DFT results

| crystal | space group | case | method | unrelaxed defect formation energy [eV] | total magnetic moment change ΔM [Bohr magnetons] |
|---|---|---|---|---|---|
| tetragonal Mg2Ir5GaB2 | P4/mbm, #127 | neutral missing Mg atom, Mg-rich chemical potentials | DFT (r2SCAN) | 3.41 | 0.0 |